Simulation summary

Cu2 P2 Th1 (10$\bar{1}$3) in P$\bar{3}$m1; r²SCAN+rVV10; γ$_{surf}$ 1.0 J m-2
Sn5 Sr1 Te6 in C2/m; r²SCAN+rVV10; enthalpy of formation -0.5 eV atom⁻¹